According to Meep, on r²SCAN with the gap of HSE06, zinc-blende ZnPo has an extinction ratio of the wire-grid polarizer at 365 nm of 22.9 dB and a transmittance of the wire-grid polarizer at 365 nm of 68 %.